First-principles data

Task: estimate the r2SCAN result for Mg14ZrZn in P-6m2.
Answer: plasma frequency 3.92 eV, rms Fermi velocity 5.42 ×10⁵ m/s, resistivity times mean free path 19.5 ×10⁻¹⁶ Ω m², lowest plasma frequency 3.22 eV, highest plasma frequency 4.23 eV and resistivity times mean free path along best axis 17.1 ×10⁻¹⁶ Ω m²

Q: What does r2SCAN give for Ti6Mn6Fe3Ga2Si in C2/m?
A: The volume is 14.1 Å³/atom.